Simulation summary

Calculations on HfAg2KF8 in P-1 with r²SCAN yield a magnetic moment of 0.00 μB/atom.
With v2-sregTM, we obtain for Pt5CrP in P4/mmm (up-up-down magnetic order) a magnetic moment of 0.15 μB/atom.